| crystal | symmetry | functional | result |
|---|---|---|---|
| Sc2ZrAs3 | Pnma | r²SCAN | Sc 3d projected DOS at the Fermi level (states/eV per Sc atom) 0.29; Zr 4d projected DOS at the Fermi level (states/eV per Zr atom) 0.65; As 4s projected DOS at the Fermi level (states/eV per As atom) 0.003; As 4p projected DOS at the Fermi level (states/eV per As atom) 0.092 |
| In2CrF5 | P-1 | r²SCAN+U+rVV10 | saturation magnetic polarisation Js 0.29 T |
| Rb2CaNpO6 | Fm-3m | r²SCAN | volume-normalized absorption cross section of a small nanosphere in water (400–700 nm) 8.3 μm²/μm³; volume-normalized absorption cross section of a small nanosphere in water (700–1350 nm) 0.81 μm²/μm³ |
| AgAl(SeO3)2 | Pna2_1 | r²SCAN shifted to the HSE06 gap | index of refraction along a at a wavelength of 589 nm 1.89; real part of the refractive index for E ∥ b at 589 nm 1.97; refractive index at 589 nm for light polarized along c 1.96 |